- LiZnTiVN4 in Pc: Meep, on r2SCAN with the gap of HSE06 wire-grid extinction ratio at 248 nm 38.5 dB, wire-grid transmittance at 248 nm 43 %
- Sr3SnTe4 in Pm-3m: Meep, on r2SCAN+rVV10 with the gap of HSE06 wire-grid extinction ratio at 248 nm 34.1 dB, wire-grid transmittance at 248 nm 44 %